According to HSE06, C₁₂H₈O₄N₂ (P1̄) has a calculated bandgap of 3.36 eV.